Formula	Symmetry	Theory	Result
delafossite CuLaO<sub>2</sub>	R-3m	r2SCAN+D4	unit cell volume (hexagonal axes, 12 atoms) 215.5 Å³
Cu3S2	R32	TM	volume of the unit cell (hexagonal axes, Z = 3) 217.8 Å³
RuFeSr<sub>2</sub>O<sub>6</sub>	P-1	DFT-r2SCAN	unit-cell volume 246.6 Å³; number of atoms in the cell 20
PtBaN	P4<sub>2</sub>/mmc	DFT-PBEsol	volume of the conventional unit cell 122.3 Å³; number of atoms in the cell 6; volume per atom 20.38 Å³
Nb<sub>4</sub>Sr<sub>5</sub>O<sub>15</sub>	P-3c1	B3LYP	conventional cell volume (48 atoms) 656.2 Å³
AlAg<sub>2</sub>BS<sub>4</sub>	I-4	DFT-r2SCAN	unit cell volume (16 atoms) 297.9 Å³
ordered Cs<sub>2</sub>Ba<sub>0.5</sub>Sr<sub>0.5</sub>CdAs<sub>2</sub>	I-42m	DFT-PBEsol	unit cell volume (24 atoms) 850.7 Å³
SiO<sub>2</sub>	P6<sub>2</sub>22	BKS (force field)	unit-cell volume (Z = 3) 124.3 Å³; volume per atom 13.81 Å³